## ZrTi2Pt3GeSi2 [Cm]
PET-OMat-S (machine-learned potential) results
cell volume V: 324.3 Å³
number of formula units Z: 2

## ZrTaSiN [R3m]
r2SCAN results
cell volume V (hexagonal axes): 176.0 Å³
number of formula units Z: 3
volume per atom: 14.67 Å³

## Tl2Si4O9 [P63/m]
r2SCAN results
cell volume V (Z = 2): 375.0 Å³
volume per atom: 12.50 Å³

## TiIrO4 [P21/c]
PBE results
cell volume V: 130.1 Å³
number of formula units Z: 2